First-principles data

| formula | space group | system | theory | remark | result |
|---|---|---|---|---|---|
| Au5Sn | R32 | at 20 GPa | r2SCAN meta-GGA | - | near-Fermi-level density of states (DOS, window half-width ≈ 0.2 eV) 0.235 states/eV per atom |
| Ta4FeGe3 | I4/mcm | - | r2SCAN+SOC | - | magnetocrystalline anisotropy constant 2.07 MJ/m³; μ₀H_a 20 T; magnetic hardness parameter 6.13; upper limit of the energy product 14 kJ/m³; spin-only saturation magnetization μ₀M_s 0.26 T |
| MnFe3Al | P21/c | - | r2SCAN meta-GGA | - | first-neighbor distance r(Fe–Fe) 2.38 angstrom; nearest-neighbour bond length d(Fe–Al) 2.53 angstrom; nearest-neighbour bond length d(Mn–Fe) 2.56 angstrom |
| Mn₂La₃C₆ | P6₃/m | - | r2SCAN meta-GGA | - | magnetic moment per atom 0.00 μB/atom |
| KNaTl2I4 | P2/m | -1.5% uniaxial strain along [100] | HSE06 hybrid DFT | - | calculated lowest direct bandgap 3.578 eV |
| alpha′-Ag3In | Pm-3m | - | BEEF-vdW | - | min. optical phonon freq. at Γ (imag. as negative) 83.13 cm-1 |
| AgNi3(HPO4)2(PO4) | C2/c | - | r2SCAN+U | - | net magnetization 0.11 T |
| InAuZr | F4̄3m | - | PET-OMAD-S (machine-learned potential) | - | modulus of rigidity (Hill average) 51.11 GPa; Young's modulus (Voigt–Reuss–Hill average) 133.4 GPa; C11 168.4 GPa; C12 86.71 GPa; C44 59.40 GPa; Poisson's ratio (Voigt–Reuss–Hill average) 0.305 |
| Hf3Pd4P4 | Pm | - | r2SCAN meta-GGA | - | N_5d(EF) of Hf in states/(eV·Hf atom) 0.15; N_4d(EF) of Pd in states/(eV·Pd atom) 0.058; N_3p(EF) of P in states/(eV·P atom) 0.055 |
| Zn₃RuSc₂ | R3̄m | - | r2SCAN meta-GGA | - | second-order elastic constant C11 177 GPa; second-order elastic constant C12 93.5 GPa; second-order elastic constant C13 78.0 GPa; second-order elastic constant C33 232 GPa; second-order elastic constant C44 76.2 GPa; second-order elastic constant C14 17.6 GPa |
| Y₈C₃NSe₄ | R3̄m | - | r2SCAN meta-GGA | - | G 74.2 GPa; modulus of elasticity 181 GPa; Poisson ratio 0.22; mass density 5.64 g cm⁻³; B 107 GPa; universal elastic anisotropy index 0.13 |
| Hf4PdC3 | R-3m | - | r2SCAN meta-GGA | - | ⟨ε2^inter⟩ (800–2500 nm) 33 |
| Sr₂BaO₃ | Immm | p-type carriers | r2SCAN+SOC | - | (S²σ/τ)_max at room temperature 52 ×10¹⁰ W/(m K² s); (S²σ/τ)_max at T = 600 K 74 ×10¹⁰ W/(m K² s); (S²σ/τ)_max at T = 900 K 84 ×10¹⁰ W/(m K² s) |
| In₄AgPt₃Ba₂ | P4̄m2 | - | r2SCAN meta-GGA | - | average QTAIM charge of Ba 1.32 e; average QTAIM charge of Pt -1.30 e; average QTAIM charge of Ag -0.45 e; average QTAIM charge of In 0.43 e |
| glassy Al₀.₅Zr₀.₃₅Ba₀.₁₅O₁.₆ | - | - | r2SCAN with HSE06's shift | a learned potential made the glass | calculated Tauc-plot optical bandgap 5.463 eV; n(633 nm) 1.887 |
| C15 TaV2 | Fd-3m | - | r2SCAN meta-GGA | without LO-TO splitting | highest optical phonon frequency at Γ 357 cm-1 |